Zr6GeSi (space group P-4) was studied in r²SCAN, where its unit cell volume equals 670.1 Å³ and its number of formula units Z equals 4.